{"formula": "La6CrGe2Se14", "sg": "P1", "xc": "r²SCAN+rVV10", "chromium electric field gradient (Vzz) [×10²¹ V/m²]": -5.55, "asymmetry parameter of the electric field gradient at Cr": 0.08, "modulus of the chromium nuclear quadrupole coupling e²Qq/h [MHz]": 20.1, "position of the highest-frequency peak in the chromium NQR spectrum [MHz]": 10.1}
{"formula": "Ni5(TeO3)4Br2", "sg": "C2/c", "xc": "r²SCAN+U+rVV10", "bromine electric field gradient (Vzz) [×10²¹ V/m²]": -12.8, "asymmetry parameter of the electric field gradient at Br": 0.83, "modulus of the bromine nuclear quadrupole coupling e²Qq/h [MHz]": 95.5, "position of the highest-frequency peak in the bromine NQR spectrum [MHz]": 52.9}
{"formula": "V3Mn2Rh", "sg": "P4/mmm", "xc": "DFT-r2SCAN", "manganese electric field gradient (Vzz) [×10²¹ V/m²]": 0.22, "asymmetry parameter of the electric field gradient at Mn": 0.00, "modulus of the manganese nuclear quadrupole coupling e²Qq/h [MHz]": 1.79, "position of the highest-frequency peak in the manganese NQR spectrum [MHz]": 0.536, "rhodium electric field gradient (Vzz) [×10²¹ V/m²]": -1.40, "asymmetry parameter of the electric field gradient at Rh": 0.00}
{"formula": "Ba2Pt6SiP", "sg": "R-3m", "xc": "DFT-r2SCAN", "barium electric field gradient (Vzz) [×10²¹ V/m²]": -6.66, "asymmetry parameter of the electric field gradient at Ba": 0.00, "modulus of the barium nuclear quadrupole coupling e²Qq/h [MHz]": 38.0, "position of the highest-frequency peak in the barium NQR spectrum [MHz]": 19.0, "silicon electric field gradient (Vzz) [×10²¹ V/m²]": -3.98, "asymmetry parameter of the electric field gradient at Si": 0.00}
{"formula": "ScVRu2", "sg": "P4/mmm", "xc": "DFT-r2SCAN", "scandium electric field gradient (Vzz) [×10²¹ V/m²]": 0.07, "asymmetry parameter of the electric field gradient at Sc": 0.00, "modulus of the scandium nuclear quadrupole coupling e²Qq/h [MHz]": 0.368, "position of the highest-frequency peak in the scandium NQR spectrum [MHz]": 0.079, "vanadium electric field gradient (Vzz) [×10²¹ V/m²]": -0.83, "asymmetry parameter of the electric field gradient at V": 0.00}
{"formula": "Ba2AsSe4", "sg": "P21/m", "xc": "r²SCAN+rVV10", "arsenic electric field gradient (Vzz) [×10²¹ V/m²]": 8.84, "asymmetry parameter of the electric field gradient at As": 0.46, "modulus of the arsenic nuclear quadrupole coupling e²Qq/h [MHz]": 66.5, "position of the highest-frequency peak in the arsenic NQR spectrum [MHz]": 34.4}
{"formula": "CsTl2Bi", "sg": "Pmmn", "xc": "r²SCAN+rVV10", "bismuth electric field gradient (Vzz) [×10²¹ V/m²]": -19.6, "asymmetry parameter of the electric field gradient at Bi": 0.47, "modulus of the bismuth nuclear quadrupole coupling e²Qq/h [MHz]": 200, "position of the highest-frequency peak in the bismuth NQR spectrum [MHz]": 32.7}
{"formula": "MnNi3Ge2", "sg": "P63/mmc", "xc": "DFT-r2SCAN", "manganese electric field gradient (Vzz) [×10²¹ V/m²]": -1.61, "asymmetry parameter of the electric field gradient at Mn": 0.00, "modulus of the manganese nuclear quadrupole coupling e²Qq/h [MHz]": 12.8, "position of the highest-frequency peak in the manganese NQR spectrum [MHz]": 3.84, "germanium electric field gradient (Vzz) [×10²¹ V/m²]": 10.7, "asymmetry parameter of the electric field gradient at Ge": 0.00}
{"formula": "MgCO3", "sg": "Pnma", "xc": "DFT-r2SCAN", "magnesium electric field gradient (Vzz) [×10²¹ V/m²]": -0.68, "asymmetry parameter of the electric field gradient at Mg": 0.85, "modulus of the magnesium nuclear quadrupole coupling e²Qq/h [MHz]": 3.26, "position of the highest-frequency peak in the magnesium NQR spectrum [MHz]": 0.884, "carbon electric field gradient (Vzz) [×10²¹ V/m²]": 3.44, "asymmetry parameter of the electric field gradient at C": 0.03}
{"formula": "BaCe(PO4)2", "sg": "C2/c", "xc": "DFT-r2SCAN", "barium electric field gradient (Vzz) [×10²¹ V/m²]": -9.13, "asymmetry parameter of the electric field gradient at Ba": 0.38, "modulus of the barium nuclear quadrupole coupling e²Qq/h [MHz]": 52.1, "position of the highest-frequency peak in the barium NQR spectrum [MHz]": 26.7, "cerium electric field gradient (Vzz) [×10²¹ V/m²]": 12.8, "asymmetry parameter of the electric field gradient at Ce": 0.06}
{"formula": "BaRh4Sb2O12", "sg": "I4/m", "xc": "DFT-r2SCAN", "barium electric field gradient (Vzz) [×10²¹ V/m²]": 11.9, "asymmetry parameter of the electric field gradient at Ba": 0.00, "modulus of the barium nuclear quadrupole coupling e²Qq/h [MHz]": 67.7, "position of the highest-frequency peak in the barium NQR spectrum [MHz]": 33.9, "rhodium electric field gradient (Vzz) [×10²¹ V/m²]": -4.38, "asymmetry parameter of the electric field gradient at Rh": 0.99}
{"formula": "C2H2N8O3Pb", "sg": "C2/c", "xc": "r²SCAN+rVV10", "lead electric field gradient (Vzz) [×10²¹ V/m²]": 9.47, "asymmetry parameter of the electric field gradient at Pb": 0.85, "carbon electric field gradient (Vzz) [×10²¹ V/m²]": 1.43, "asymmetry parameter of the electric field gradient at C": 0.46, "hydrogen electric field gradient (Vzz) [×10²¹ V/m²]": 3.64, "asymmetry parameter of the electric field gradient at H": 0.13}
{"formula": "KAgThS3", "sg": "Cmcm", "xc": "r²SCAN+rVV10", "thorium electric field gradient (Vzz) [×10²¹ V/m²]": -17.2, "asymmetry parameter of the electric field gradient at Th": 0.64, "modulus of the thorium nuclear quadrupole coupling e²Qq/h [MHz]": 1295, "position of the highest-frequency peak in the thorium NQR spectrum [MHz]": 363}
{"formula": "La2NiAu", "sg": "P21/m", "xc": "DFT-r2SCAN", "nickel electric field gradient (Vzz) [×10²¹ V/m²]": -5.61, "asymmetry parameter of the electric field gradient at Ni": 0.35, "modulus of the nickel nuclear quadrupole coupling e²Qq/h [MHz]": 22.0, "position of the highest-frequency peak in the nickel NQR spectrum [MHz]": 11.2}
{"formula": "YbPt4Hg", "sg": "F-43m", "xc": "DFT-r2SCAN", "ytterbium electric field gradient (Vzz) [×10²¹ V/m²]": 0.00}
{"formula": "CaMg3O4", "sg": "Cmmm", "xc": "DFT-r2SCAN", "calcium electric field gradient (Vzz) [×10²¹ V/m²]": 1.41, "asymmetry parameter of the electric field gradient at Ca": 0.84, "modulus of the calcium nuclear quadrupole coupling e²Qq/h [MHz]": 1.39, "position of the highest-frequency peak in the calcium NQR spectrum [MHz]": 0.276}